Crystal; Symmetry; Method; Remark; Result
C8H8Cl2CoN4; #98; HSE06; -; calculated minimum vertical gap between the valence and conduction bands 3.68 eV
Tl2SrPu3O12; #12; HSE06; -; calculated minimum vertical gap between the valence and conduction bands 2.55 eV
C11H12F6; #2; HSE06; -; "calculated minimum vertical gap between the valence and conduction bands 4.89 eV; calculated band gap in the presence of spin-orbit coupling 4.75 eV"
AgBi2SbO6; #14; r2SCAN+rVV10; -; calculated minimum vertical gap between the valence and conduction bands 2.92 eV
Sr2TmNbO6; #44; HSE06; 4f levels left out; calculated minimum vertical gap between the valence and conduction bands 4.54 eV
Rb3Cd2MnF9; P-3m1; HSE06; -; calculated minimum vertical gap between the valence and conduction bands 3.72 eV
Ga2SbP; #115; r2SCAN+rVV10; -; "calculated minimum vertical gap between the valence and conduction bands 0.50 eV; calculated band gap in the presence of spin-orbit coupling 0.33 eV"
Mg(VO)2(PO4)2; #14; r2SCAN+U; -; calculated minimum vertical gap between the valence and conduction bands 1.83 eV